{"formula": "HfNi5", "sg": "No. 65", "case": "+3% (100) biaxial strain, out-of-plane dimension fixed", "xc": "PBEsol", "remark": "doubtful: the average over energy may be far from the value at the Fermi level itself, and can even change the other way", "DOS near E_F (about ±0.2 eV) [states/eV per atom]": 1.121}